Computed values

Calculations on FrRa2Zn2F9 (R3m) with r²SCAN yield a mean electron mass of 0.43 m_e.

Calculations on AlIrMn3(001) (P212121) with r²SCAN yield a surface energy of 2.00 J/m2.

Calculations on Zn3CdSi2O8 (R-3m) with BLYP yield a mean electron mass of 0.31 m_e.

Calculations on Pd5SrGe2 (Immm) (at 12 gigapascals) with PBEsol yield a volume of 16.1 Å³/atom.

Calculations on NbZrSrBaO6 (F-43m) with r²SCAN yield a colour CIELAB (L*) of 27, a colour CIELAB (a*) of -6, a colour CIELAB (b*) of -12 and a colour CIELAB (C*) of 13.

With r²SCAN, we obtain for Ga2Pt2Sr (I4/mmm) an interband ε2 (0.5 eV) of 34, an interband ε2 (0.75 eV) of 35, an interband ε2 (1 eV) of 24, an interband ε2 (1.25 eV) of 25, an interband ε2 (1.5 eV) of 21 and an interband ε2 (2 eV) of 11.

With r²SCAN, we obtain for Ru2SrO6 (P-31m) a volume of 13.6 Å³/atom.

With revTPSS, we obtain for lead scandium antimonate (R3) a net moment of 0.00 μB/atom.

Calculations on Pt2CuSn (P4/mmm) with r²SCAN yield a theoretical band gap with spin-orbit coupling of 0.00 eV.

Calculations on the H interstitial (H_i) in Cd4TeSeS2 (I-42m) (at the defect's most favorable μ limit) with r²SCAN+rVV10 with HSE06 band edges yield a formation energy with Fermi level at valence band top (charge +1) of 0.33 eV and a formation energy with Fermi level at valence band top (charge -1) of 3.23 eV.

With r²SCAN, we obtain for IrCr3B3 (Cmcm) a largest spin moment within a sphere of 2.08 μB and a best other order less best altermagnet of -70 meV per magnetic atom.

Calculations on PuCoHgO6 (P-31c) with r²SCAN+U yield a net moment of 0.00 μB/atom.

Calculations on RhVGe (P4/nmm) with r²SCAN (remark: The state that began with all its spins parallel has lost its moments, and lies 72 meV per spin above this order in r2SCAN, which is far less than parallel spins do in the model. So its spins don't follow the model, and none of these values can be relied on) yield a Neel temperature of 729 K, a mean field temperature of 1380 K and a Curie Weiss temperature of -1330 K.

Calculations on C10H10N4O (P-1) with r²SCAN+rVV10 shifted to the HSE06 gap yield an onset of direct absorption at 1 per μm of 3.84 eV, a theoretical onset above band gap of 0.00 eV, an onset of direct absorption at 10 per μm of 3.92 eV, a direct absorption at 589 nm of 0.00 per μm and an efficiency of an ideal solar cell 0.5 μm thick by direct absorption of 0.2 %.

With r²SCAN + spin-orbit coupling, we obtain for electrons in chalcopyrite ZnGeP2 (I-42d) a Seebeck coefficient at 300 K (doping 1e+18 per cm³) of -505 μV/K, a Seebeck coefficient at 300 K (doping 1e+19 per cm³) of -309 μV/K, a Seebeck coefficient at 300 K (doping 1e+20 per cm³) of -136 μV/K and a Seebeck coefficient at 300 K (doping 1e+21 per cm³) of -59 μV/K.

Calculations on FeKCs2F6 (Fm-3m) with r²SCAN+U yield a field gradient Vzz (Cs) of 0.00 ×10²¹ V/m², a field gradient Vzz (K) of 0.00 ×10²¹ V/m², a field gradient Vzz (Fe) of 0.00 ×10²¹ V/m², a field gradient Vzz (F) of 5.77 ×10²¹ V/m² and a field gradient's asymmetry (F) of 0.00.

Calculations on valence-band holes in ordered Hg0.5Zn0.5Se (I-42d) with HSE06 + spin-orbit coupling yield a Seebeck coefficient at 900 K (doping 1e+18 per cm³) of 624 μV/K, a Seebeck coefficient at 900 K (doping 1e+19 per cm³) of 459 μV/K, a Seebeck coefficient at 900 K (doping 1e+20 per cm³) of 269 μV/K and a Seebeck coefficient at 900 K (doping 1e+21 per cm³) of 122 μV/K.

With r²SCAN, we obtain for Ga3Rh4ScLa2 (P-4m2) a plasma frequency of 3.07 eV, a rms Fermi velocity of 3.33 ×10⁵ m/s, a resistivity times mean free path of 18.3 ×10⁻¹⁶ Ω m², a lowest plasma frequency of 2.92 eV, a highest plasma frequency of 3.36 eV and a resistivity times mean free path along best axis of 16.4 ×10⁻¹⁶ Ω m².

Calculations on MgCa2Sb2 (Cmc21) with HSE06 + spin-orbit coupling yield a undoped carriers of each sign (600 K) of 5e+15 per cm³ and a undoped carriers of each sign (900 K) of 1.6e+17 per cm³.

Calculations on LaB2C2 (P4/mbm) with LDA yield a density of states within about 0.2 eV of the Fermi level of 0.201 states/eV per atom.

Calculations on Ir3Mn (P63/mmc) with r²SCAN yield a shear modulus of 132 GPa, a Young's modulus of 342 GPa, a Poisson ratio of 0.30, a density of 18.9 g/cm³, a hydrostatic bulk modulus of 281 GPa and a universal anisotropy index of 0.32.

Calculations on V4CrS8 (P63/mmc) with r²SCAN yield a volume of 16.4 Å³/atom.

With r²SCAN, we obtain for olivine Mn2GeS4 (absolute temperature 600 K) a frequency below which heat is carried (50%) of 42 cm-1 and a frequency below which heat is carried (90%) of 96 cm-1.

With r²SCAN+rVV10, we obtain for Hg2GeO4 (Fddd) (absolute temperature 600 K) a median free path (heat carriers) of 6.2 nm, a median speed (heat carriers) of 1.7 km/s and a median lifetime (heat carriers) of 4.4 ps.

With r²SCAN+U, we obtain for MoFeO4F (C2/c) an electron density of states mass of 6.5 m_e, an effective density of conduction states at 300 K of 4.2e+20 per cm³, a distance to the next conduction band of its spin of 0.00 eV, a hole mass of 5.2 m_e, a hole density of states mass of 8.2 m_e and an effective density of valence states at 300 K of 5.9e+20 per cm³.

With HSE06, we obtain for a N vacancy defect (VN) in β-germanium nitride (Wyckoff position 6h (0.33, 0.3, 0.25)) (remark: further charges may be stable) a transition level above valence band (+1/-1) of 2.42 eV, a transition level below conduction band (+1/-1) of 1.28 eV, a transition level above valence band (-1/-2) of 3.64 eV and a transition level below conduction band (-1/-2) of 0.06 eV.

With r²SCAN, we obtain for Dy5Ir4Si10 (P4/mbm) an energy of formation of -0.96 eV/atom.

Calculations on CsRe3Se4Br2 (P21/c) with r²SCAN+rVV10 yield an electron mass (at 7° from a) of 0.62 m_e and an electron mass (at 7° from the normal to the ab plane) of 1.2 m_e.

Calculations on AlFe6Hf5 (Immm) with r²SCAN yield a theoretical band gap with spin-orbit coupling of 0.00 eV.

With r²SCAN+rVV10, we obtain for SnCrTe3 (P21/m) a field gradient Vzz (Cr) of 0.87 ×10²¹ V/m², a field gradient's asymmetry (Cr) of 0.51, a quadrupole coupling size (Cr) of 3.17 MHz, a highest NQR line (Cr) of 1.65 MHz, a field gradient Vzz (Sn) of -2.04 ×10²¹ V/m² and a field gradient's asymmetry (Sn) of 0.87.

With PBEsol + spin-orbit coupling, we obtain for BiAg3Se4 (I-42m) a superconducting temperature at other mu star (0.10) of 1.2 K and a superconducting temperature at other mu star (0.16) of 0.54 K.

With r²SCAN, we obtain for In2Ag4Ca (R-3m) a unscreened plasma energy of free electrons of 5.71 eV, a least unscreened plasma energy over polarisations of 4.80 eV, a lowest plasmon of 7.74 eV, a plasmonic quality −ε1/ε2 at 633 nm of 1.9, a sunlight absorbed by an opaque piece of 24 % and a daylight through a 10 nm film of 43 %.